Simulation summary

compound; symmetry; method; remark; result
Ag4IClBr2; I-4, No. 82; DFT-LDA; -; "volume of the unit cell 451.7 Å³; number of formula units Z 2"
Zn5S4Te; I-4m2, No. 119; Stillinger-Weber (force field); -; "volume of the unit cell 433.6 Å³; number of atoms in the cell 20"
MgZr2TiBi2; Immm, No. 71; DFT (PBE); -; volume of the unit cell (12 atoms) 276.6 Å³
TiWB4; Immm, No. 71; r2SCAN meta-GGA; -; volume of the unit cell (Z = 2) 102.6 Å³
Cs2Pt3Se4; Fmmm, No. 69; r2SCAN meta-GGA; -; "volume of the unit cell 1077 Å³; number of formula units Z 4"
PbLaO2Cl; P21/m, No. 11; r2SCAN meta-GGA; -; "volume of the unit cell 227.2 Å³; number of formula units Z 2"
BaCa2Sb2; P-3m1; DFT (PBEsol); -; volume of the unit cell (Z = 1) 188.1 Å³
SnSiP2; I-42d, No. 122; HSE06 hybrid DFT; -; volume of the unit cell (16 atoms) 342.2 Å³
Hf2ZrV; Imm2, No. 44; DFT (PBE); -; volume of the unit cell (Z = 2) 164.4 Å³
UWB4; Cmmm, No. 65; HSE06 hybrid DFT; doubtful; "volume of the unit cell 253.7 Å³; number of formula units Z 4; volume per atom 10.57 Å³"
InBi; P4/nmm, No. 129; DFT (PBEsol); -; "volume of the unit cell 117.2 Å³; number of formula units Z 2"
Cs2LiNbTe4; Fddd, No. 70; r2SCAN+rVV10; -; "volume of the unit cell 2602 Å³; number of atoms in the cell 64"
La2Ag2Zn; C2/m, No. 12; r2SCAN meta-GGA; -; volume of the unit cell (20 atoms) 513.0 Å³
CdPdO2; Pmna, No. 53; DFT (PBE); -; "volume of the unit cell (8 atoms) 116.8 Å³; volume per atom 14.61 Å³"
Fe7Ni; P4/mmm, No. 123; vdW-DF2; -; "volume of the unit cell 98.78 Å³; number of formula units Z 1"
Ba3ZnON2; P4/mmm, No. 123; r2SCAN+rVV10; -; "volume of the unit cell 152.7 Å³; number of atoms in the cell 7; volume per atom 21.81 Å³"